Calculated properties

| Compound | Space group | System | Method | Remark | Result |
|---|---|---|---|---|---|
| Na₂HPO₃ | P2₁/c, monoclinic | free holes | HSE06 + SOC | The holes are so heavy that they may hop rather than move in bands, which the calculation assumes | Seebeck coefficient S at T = 900 K and doping concentration 1e+18 cm⁻³ 860 μV/K; Seebeck coefficient S at T = 900 K and doping concentration 1e+19 cm⁻³ 662 μV/K; Seebeck coefficient S at T = 900 K and doping concentration 1e+20 cm⁻³ 464 μV/K; Seebeck coefficient S at T = 900 K and doping concentration 1e+21 cm⁻³ 266 μV/K |
| MgCdGe2As4 | I-4 | electrons | HSE06 + SOC | - | Seebeck coefficient S at T = 900 K and doping concentration 1e+18 cm⁻³ -350 μV/K; Seebeck coefficient S at T = 900 K and doping concentration 1e+19 cm⁻³ -187 μV/K; Seebeck coefficient S at T = 900 K and doping concentration 1e+20 cm⁻³ -148 μV/K |
| SrMgGe | Pnma | holes | HSE06 + SOC | - | Seebeck coefficient S at T = 900 K and doping concentration 1e+18 cm⁻³ -60 μV/K; Seebeck coefficient S at T = 900 K and doping concentration 1e+19 cm⁻³ 101 μV/K; Seebeck coefficient S at T = 900 K and doping concentration 1e+20 cm⁻³ 222 μV/K; Seebeck coefficient S at T = 900 K and doping concentration 1e+21 cm⁻³ 92 μV/K |
| strontium yttrium sulfide SrY₂S₄ | Cmcm, orthorhombic | free holes | HSE06 + SOC | - | Seebeck coefficient S at T = 900 K and doping concentration 1e+18 cm⁻³ 704 μV/K; Seebeck coefficient S at T = 900 K and doping concentration 1e+19 cm⁻³ 506 μV/K; Seebeck coefficient S at T = 900 K and doping concentration 1e+20 cm⁻³ 312 μV/K; Seebeck coefficient S at T = 900 K and doping concentration 1e+21 cm⁻³ 148 μV/K |
| 2H-Ge₀.₅Si₀.₅ | - | free holes | r²SCAN + SOC | The undoped crystal's own electrons and holes change the coefficient by 10 μV/K or more up to 10¹⁸ per cm³ at 600 K and up to 10¹⁹ at 900 K, and the second set's often at heavier doping and lower temperature too. Those values, of which some even have their sign reversed, hang on the gap, and on giving electrons and holes the same relaxation time. r2SCAN usually makes a gap too narrow. HSE06 gives these bands a gap of 0.91 eV | Seebeck coefficient S at T = 900 K and doping concentration 1e+18 cm⁻³ -91 μV/K; Seebeck coefficient S at T = 900 K and doping concentration 1e+19 cm⁻³ 276 μV/K; Seebeck coefficient S at T = 900 K and doping concentration 1e+20 cm⁻³ 184 μV/K |
| MgGaAlTe3Se | P1 | holes | HSE06 + SOC | - | Seebeck coefficient S at T = 900 K and doping concentration 1e+18 cm⁻³ 706 μV/K; Seebeck coefficient S at T = 900 K and doping concentration 1e+19 cm⁻³ 508 μV/K; Seebeck coefficient S at T = 900 K and doping concentration 1e+20 cm⁻³ 315 μV/K; Seebeck coefficient S at T = 900 K and doping concentration 1e+21 cm⁻³ 144 μV/K |
| wurtzite BP | - | free carriers (electrons) | HSE06 + SOC | - | Seebeck coefficient S at T = 900 K and doping concentration 1e+18 cm⁻³ -624 μV/K; Seebeck coefficient S at T = 900 K and doping concentration 1e+19 cm⁻³ -428 μV/K; Seebeck coefficient S at T = 900 K and doping concentration 1e+20 cm⁻³ -251 μV/K; Seebeck coefficient S at T = 900 K and doping concentration 1e+21 cm⁻³ -118 μV/K |
| Sc2O2Te | I4/mmm | holes | HSE06 + SOC | - | Seebeck coefficient S at T = 900 K and doping concentration 1e+18 cm⁻³ 244 μV/K; Seebeck coefficient S at T = 900 K and doping concentration 1e+19 cm⁻³ 322 μV/K; Seebeck coefficient S at T = 900 K and doping concentration 1e+20 cm⁻³ 297 μV/K; Seebeck coefficient S at T = 900 K and doping concentration 1e+21 cm⁻³ 113 μV/K |
| hexagonal LiCdBO₃ | - | free carriers (electrons) | HSE06 + SOC | - | Seebeck coefficient S at T = 900 K and doping concentration 1e+18 cm⁻³ -546 μV/K; Seebeck coefficient S at T = 900 K and doping concentration 1e+19 cm⁻³ -349 μV/K; Seebeck coefficient S at T = 900 K and doping concentration 1e+20 cm⁻³ -165 μV/K |
| Sc3GaO6 | R-3 | electrons | HSE06 + SOC | - | Seebeck coefficient S at T = 900 K and doping concentration 1e+18 cm⁻³ -823 μV/K; Seebeck coefficient S at T = 900 K and doping concentration 1e+19 cm⁻³ -625 μV/K; Seebeck coefficient S at T = 900 K and doping concentration 1e+20 cm⁻³ -427 μV/K; Seebeck coefficient S at T = 900 K and doping concentration 1e+21 cm⁻³ -230 μV/K |
| silver gold fluoride AgAuF₆ | R3̄, rhombohedral | free holes | r²SCAN + SOC | The undoped crystal's own electrons and holes change the coefficient by 10 μV/K or more up to 10¹⁸ per cm³ at 600 K and up to 10¹⁹ at 900 K, and the second set's often at heavier doping and lower temperature too. Those values hang on the gap, and on giving electrons and holes the same relaxation time. r2SCAN usually makes a gap too narrow. HSE06 gives these bands a gap of 1.39 eV | Seebeck coefficient S at T = 900 K and doping concentration 1e+18 cm⁻³ 111 μV/K; Seebeck coefficient S at T = 900 K and doping concentration 1e+19 cm⁻³ 342 μV/K; Seebeck coefficient S at T = 900 K and doping concentration 1e+20 cm⁻³ 410 μV/K; Seebeck coefficient S at T = 900 K and doping concentration 1e+21 cm⁻³ 217 μV/K |
| Bi₂SeS₂ | R3̄m, rhombohedral | free carriers (electrons) | r²SCAN + SOC | The undoped crystal's own electrons and holes change the coefficient by 10 μV/K or more up to 10¹⁸ per cm³ at 600 K and up to 10¹⁹ at 900 K, and the second set's often at heavier doping and lower temperature too. Those values hang on the gap, and on giving electrons and holes the same relaxation time. r2SCAN usually makes a gap too narrow. HSE06 gives these bands a gap of 0.62 eV | Seebeck coefficient S at T = 900 K and doping concentration 1e+18 cm⁻³ -119 μV/K; Seebeck coefficient S at T = 900 K and doping concentration 1e+19 cm⁻³ -196 μV/K; Seebeck coefficient S at T = 900 K and doping concentration 1e+20 cm⁻³ -129 μV/K |